| compound | space group | theory | remark | result |
|---|---|---|---|---|
| tetragonal Pt$_4$PdRh$_3$ | I4/mmm, no. 139 | DFT-r2SCAN | metallic, and in good metals electrons carry most of the heat | B/G ratio 2.38; longitudinal sound velocity 4.60 km/s; transverse speed of sound 2.39 km/s; Debye velocity 2.67 km/s; θ$_{Debye}$ 325 K; κ$_L$,min 0.87 W/m·K |
| breithauptite (NiSb) | P63/mmc | DFT-r2SCAN | - | average Ni Bader charge -0.20 e; average Sb Bader charge 0.20 e |
| tetragonal Al$_4$PdEuSi$_2$ | P4/mmm, no. 123 | DFT-r2SCAN | - | reflectance (λ = 450 nm) 53 %; reflectance (λ = 550 nm) 51 %; reflectance (λ = 633 nm) 51 %; reflectance (λ = 650 nm) 51 % |
| trigonal barium zincate (BaZnO$_2$) | P3$_1$21, no. 152 | DFT-r2SCAN | - | nearest-neighbour bond length d(Zn–O) 1.92 Å; nearest-neighbour bond length d(Ba–O) 2.66 Å |